Within r²SCAN+U, ordered Ba0.8Sr0.2FeO3 [No. 123] is found to have a Bader volume averaged over Ba sites of 19.8 Å^3, a Bader volume averaged over Sr sites of 15.2 Å^3, a Bader volume averaged over Fe sites of 7.1 Å^3 and a Bader volume averaged over O sites of 11.8 Å^3.